GaYBa2Te5 in Cmc21, orthorhombic; vdW-DF2; conventional cell volume: 1420 Å³; number of formula units Z: 4; volume per atom: 39.44 Å³
C6H6N4O4 in Cc, monoclinic; r2SCAN+rVV10; cell volume (80 atoms): 708.0 Å³; volume per atom: 8.850 Å³
CaCuSb in P63/mmc; MACE-MPA-0 (machine-learned potential); unit cell volume: 141.6 Å³; number of atoms in the cell: 6
Ca2SbVO6 in I4/m, tetragonal; PET-OMat-S (machine-learned potential); cell volume V: 244.3 Å³; number of atoms in the cell: 20
PbGe3Se3Te in Cm, monoclinic; MACE-MPA-0 (machine-learned potential) (remark: doubtful: this method may have relaxed the cell to another structure than the given one); volume of the conventional unit cell: 422.9 Å³; number of atoms in the cell: 16; volume per atom: 26.43 Å³
Ru2ZrHfO8 in C222, orthorhombic; DFT (PBEsol) (remark: not the ground state); unit cell volume (24 atoms): 309.7 Å³
BaSb2 in Pa-3, cubic; DFT (PBEsol); conventional cell volume (12 atoms): 527.5 Å³
iridium dioxide (IrO2) in P42/mnm, tetragonal; MACE-MPA-0 (machine-learned potential); volume of the unit cell: 66.66 Å³; number of formula units Z: 2
NbLaMg2O6 in R3, rhombohedral; HSE06 hybrid DFT; volume of the conventional unit cell (hexagonal axes): 359.0 Å³; number of atoms in the cell: 30
MoP in P-6m2; PET-OMAD-S (machine-learned potential); volume of the conventional unit cell: 28.14 Å³; number of formula units Z: 1
ScY in P-6m2, hexagonal; SCAN; unit cell volume (Z = 1): 57.87 Å³
CaZnVO4 in Imma; PET-OMat-S (machine-learned potential); unit cell volume (28 atoms): 359.0 Å³; volume per atom: 12.82 Å³
AgCd2GaSe4 in I-42m; BEEF-vdW; volume of the conventional unit cell: 455.6 Å³; number of atoms in the cell: 16; volume per atom: 28.48 Å³
PdNi3Pt4Mg in Fmm2, orthorhombic; DFT (PBEsol); cell volume (36 atoms): 486.2 Å³; volume per atom: 13.50 Å³
YPb3 in Pm-3m; DFT-LDA; volume of the unit cell: 105.7 Å³; number of formula units Z: 1
elemental gallium (Ga) in R-3m, rhombohedral; DFT-LDA; unit-cell volume (hexagonal axes): 760.5 Å³; number of atoms in the cell: 36; volume per atom: 21.12 Å³
ZrScGe4 in F-43m, cubic; HSE06 hybrid DFT; unit cell volume: 445.4 Å³; number of formula units Z: 4
LiAu2Gd in Fm-3m, cubic; PET-OMat-S (machine-learned potential); volume of the unit cell (Z = 4): 335.8 Å³
FeNi3Si4 in R3, rhombohedral; DFT (PBE); cell volume V (hexagonal axes): 271.9 Å³; number of formula units Z: 3; volume per atom: 11.33 Å³
Ni5Sr2Si3 in R-3m, rhombohedral; r2SCAN+rVV10; cell volume V (hexagonal axes, 30 atoms): 497.1 Å³
Mg2CaS3 in Immm, orthorhombic; r2SCAN meta-GGA; volume of the conventional unit cell (12 atoms): 233.5 Å³
TiZrTe6 in P-1, triclinic; HSE06+D3(BJ); cell volume V (16 atoms): 413.8 Å³
Mo2TiS4 in C2/m, monoclinic; r2SCAN meta-GGA; unit cell volume: 231.4 Å³; number of formula units Z: 2; volume per atom: 16.53 Å³
ScIn in P4/mmm, tetragonal; PET-OMat-S (machine-learned potential); unit cell volume (Z = 1): 45.18 Å³; volume per atom: 22.59 Å³
GaInSTe in P-3m1, trigonal; PET-MAD-S 1.6+D3(BJ) (machine-learned potential); volume of the unit cell: 223.5 Å³; number of formula units Z: 2
AlSbO4 in P3221; DFT (PBEsol); unit cell volume (Z = 3): 276.1 Å³
Pt6TaGe in P4/mmm, tetragonal; r2SCAN meta-GGA; volume of the unit cell: 124.0 Å³; number of atoms in the cell: 8; volume per atom: 15.50 Å³
HgKF3 in R-3c, rhombohedral; r2SCAN meta-GGA; unit-cell volume (hexagonal axes, Z = 6): 520.8 Å³; volume per atom: 17.36 Å³
Sc2InN3 in C2/m; DFT (PBEsol); unit cell volume (Z = 4): 280.0 Å³
cadmium metaphosphate (CdP2O6) in P-31m, trigonal; DFT (PBEsol); unit cell volume (Z = 1): 87.86 Å³
CrRuF7 in P21; r2SCAN+U; unit cell volume: 229.9 Å³; number of atoms in the cell: 18
AgHS in Pmc21, orthorhombic; DFT-LDA; volume of the unit cell: 187.4 Å³; number of formula units Z: 4